Calculated properties

Within PBEsol, harmonic, at constant volume, SrY2BeO5 (space group I4/mcm) is found to have a vibrational heat capacity at 298 K from PBEsol harmonic phonon calculations of 172.8 J/(mol K).
Within PBEsol, harmonic, at constant volume, LiBeN (space group R3m, rhombohedral) is found to have a vibrational heat capacity at 298 K from PBEsol harmonic phonon calculations of 43.2 J/(mol K).
Within PBEsol, harmonic, at constant volume, RbPb2ClF4 (space group P4/mmm, tetragonal) is found to have a vibrational heat capacity at 298 K from PBEsol harmonic phonon calculations of 188.0 J/(mol K).
Tl2CdSnTe4 (space group I-42m, tetragonal) (element: Tl) was studied in PBEsol, harmonic, at constant volume, where its vibrational heat capacity at 298 K from PBEsol harmonic phonon calculations equals 196.0 J/(mol K).
Ba2SrCl6 (space group I4/mmm) was studied in PBEsol, harmonic, at constant volume, where its vibrational heat capacity at 298 K from PBEsol harmonic phonon calculations equals 216.9 J/(mol K).
Nb2Sn (space group Cmcm, orthorhombic) (element: Sn) was studied in PBEsol, harmonic, at constant volume, where its vibrational heat capacity at 298 K from PBEsol harmonic phonon calculations equals 70.8 J/(mol K).